First-principles data

half-Heusler SnPdHf (F-43m) | PBEsol+DMFT | maximum long-time d-shell magnetic moment in the paramagnetic phase: 0.010 Bohr magnetons | highest instantaneous on-site magnetic moment of the d electrons: 0.812 Bohr magnetons
FeS (P63/mmc) | PBEsol+DMFT (remark: doubtful: the result may owe much to the strain of another method's geometry) | maximum long-time d-shell magnetic moment in the paramagnetic phase: 0.662 Bohr magnetons | highest instantaneous on-site magnetic moment of the d electrons: 1.819 Bohr magnetons | quasiparticle mass enhancement 1/Z: 1.806